crystal & space group & functional & remark & result \\
\hline
Cu₆Sn₅Y₃ & Immm & r²SCAN & - & C44 60.9 GPa; C55 62.9 GPa; C66 51.3 GPa \\
NdPtSn & Pnma & r²SCAN & - & C11 161 GPa; C12 60.1 GPa; C13 71.6 GPa; C22 178 GPa; C23 109 GPa; C33 169 GPa \\
Tm2Pt & Pnma & r²SCAN & - & C44 28.4 GPa; C55 16.6 GPa; C66 37.1 GPa \\
C₂₄H₁₆F₄I₂N₂ & P-1 & r2SCAN+rVV10 & - & C44 8.6 GPa; C55 15.1 GPa; C66 25.2 GPa; C14 -14.6 GPa; C15 -18.4 GPa; C16 27.9 GPa \\
Al₃C₆Hf₄ & P6₃/mmc & r²SCAN & - & C11 465 GPa; C12 120 GPa; C13 95.9 GPa; C33 405 GPa; C44 189 GPa \\
Al₃Ir₂La₂ & C2/m & r²SCAN & - & C11 131 GPa; C12 87.8 GPa; C13 67.0 GPa; C22 178 GPa; C23 81.3 GPa; C33 174 GPa \\
KMg(NH)(NH2) & Pnma & r²SCAN & - & C44 12.6 GPa; C55 17.2 GPa; C66 13.5 GPa \\
germanium selenide & R3m & r²SCAN & - & C11 96.1 GPa; C12 28.0 GPa; C13 23.0 GPa; C33 23.4 GPa; C44 28.1 GPa; C14 -18.5 GPa \\
Na2B2Se7 & C2/c & r²SCAN & - & C44 5.1 GPa; C55 18.6 GPa; C66 8.6 GPa; C15 9.1 GPa; C25 0.1 GPa; C35 8.2 GPa \\
CaSc₂Se₄ & P2/m & r2SCAN+rVV10 & - & C46 8.5 GPa \\
AlCrO₃ & R-3 & r2SCAN+U & - & C15 33.6 GPa \\
FO₃TaZn & P-1 & r²SCAN & - & C44 32.0 GPa; C55 41.3 GPa; C66 27.1 GPa; C14 15.5 GPa; C15 11.6 GPa; C16 -13.3 GPa \\
MgP₂ & Cmce & r²SCAN & - & C11 147 GPa; C12 33.2 GPa; C13 42.3 GPa; C22 110 GPa; C23 37.4 GPa; C33 133 GPa \\
IrPdTe₄ & P2/m & r2SCAN+rVV10 & - & C11 69.5 GPa; C12 34.5 GPa; C13 39.2 GPa; C22 139 GPa; C23 44.7 GPa; C33 143 GPa \\
Y5PSe5 & C2/m & r2SCAN+rVV10 & - & C46 0.0 GPa \\
Ba₃Pt₈Sn & R3m & r²SCAN & elastically unstable & C11 123 GPa; C12 99.0 GPa; C13 73.2 GPa; C33 198 GPa; C44 12.3 GPa; C14 21.3 GPa \\